1. Al1 Cs2 N1 O3 Ti1 (R3, rhombohedral): r2SCAN total magnetic moment 0.00 μB per formula unit
2. 1T-NbTe2 (P-3m1, trigonal): r2SCAN+D4 (remark: the magnetic order is undecided) total spin moment 0.00 μB/formula unit
3. Sr3Sn5 intermetallic (Cmcm, orthorhombic): r2SCAN net magnetic moment 0.00 μB per formula unit
4. Br1 S1 Y1 (Pmmn, orthorhombic): HSE06+D3 magnetic moment 0.00 μB/formula unit
5. titanium nickel antimonide (TiNiSb) (F-43m, cubic): OFR2 total magnetic moment 0.00 μB/formula unit
6. Gd2La5Pt16 intermetallic (I-42m, tetragonal): PBE+U (remark: another spin order may be lower) total spin moment 14.38 μB per formula unit
7. CoNi2Ga intermetallic (P4/mmm, tetragonal): r2SCAN total spin moment 2.20 μB per formula unit
8. inverse Heusler Mn2CoAl (F-43m): PBEsol (remark: doubtful) net magnetic moment 2.00 μB per formula unit